Simulation summary

LiCa$_{2}$C$_{3}$H (No. 127), conduction electrons
functional: r2SCAN + spin-orbit coupling
Seebeck coefficient at 600 K and a carrier concentration of 1e+18 cm⁻³: -658 μV/K
Seebeck coefficient at 600 K and a carrier concentration of 1e+19 cm⁻³: -460 μV/K
Seebeck coefficient at 600 K and a carrier concentration of 1e+20 cm⁻³: -264 μV/K
Seebeck coefficient at 600 K and a carrier concentration of 1e+21 cm⁻³: -97 μV/K

CaF2-type cobalt disilicide, dilute solid solution of zirconium
functional: r2SCAN
remark: it replaces Si; with a chemical potential of -0.25 eV for the replaced atom
heat of solution with respect to the pure elemental solute: 0.60 eV

ordered Hf$_{2}$TiSi$_{0.5}$Ge$_{1.5}$ (No. 38)
functional: PBEsol
bulk modulus K: 147 GPa

CsRbNa2S2 (P4mm)
functional: r2SCAN+rVV10 shifted to the HSE06 gap
direct optical absorption onset E$_{onset}$ at 1 μm⁻¹: 3.59 eV
theoretical absorption edge offset above E$_{g}$: 0.14 eV
direct optical absorption onset E$_{onset}$ at 10 μm⁻¹: 4.26 eV
coefficient of direct absorption for 589 nm light: 0.00 per μm
maximum theoretical PV efficiency for a 0.5-micrometer-thick absorber (direct absorption only): 0.8 %

LaAsTe (No. 62)
functional: r2SCAN+rVV10
theoretical E$_{gap}$: 0.2 eV

Sc$_{2}$GeI$_{2}$ (No. 166)
functional: r2SCAN+rVV10
χ (monolayer): 4.41 eV
out-of-plane distance between a layer's outermost nuclei: 6.71 Å
layer strain upon isolation from the bulk: 0.0 %
interlayer spacing in the crystal: 10.20 Å
d$_{min}$ (interlayer, atom to atom): 4.20 Å

La3ScS6 (Pnnm), at 300 K
functional: r2SCAN
median group velocity v$_{g}$ of the heat carriers in the most thermally resistive direction: 1.9 km/s
median relaxation time τ of the heat carriers in the most thermally resistive direction: 14 ps

ordered In$_{0.5}$Ga$_{0.5}$As (No. 156)
functional: r2SCAN
remark: without LO-TO splitting
top zone-centre optical mode: 246 cm^-1

Si3Bi4 (P-43m)
functional: SCAN
volume per atom: 31 A^3/atom

CaCoGa$_{3}$ (No. 12)
functional: r2SCAN
remark: metallic, and in good metals electrons carry most of the heat
B/G: 1.82
longitudinal speed of sound: 4.89 km/s
transverse elastic wave velocity v$_{t}$: 2.75 km/s
average sound speed v$_{avg}$: 3.06 km/s
Debye temperature: 351 K
minimum lattice thermal conductivity κ$_{min}$: 0.86 W/(m K)

a-O$_{0.5714}$Al$_{0.2857}$Mg$_{0.1429}$, rhodium-for-magnesium substitution (RhMg)
functional: HSE06
remark: this method missed its lab check; a learned potential made the glass
1σ site-to-site variation in the vertical trap level above E$_{V}$, charge state change +2 to +1: 0.37 eV
1σ site-to-site variation in the vertical trap level above E$_{V}$, charge state change +1 to 0: 0.38 eV
1σ site-to-site variation in the vertical trap level above E$_{V}$, charge state change 0 to +1: 0.25 eV
1σ site-to-site variation in the vertical trap level above E$_{V}$, charge state change -1 to 0: 0.35 eV

ZnZr$_{8}$N$_{4}$ (No. 87)
functional: r2SCAN
bulk modulus K: 145 GPa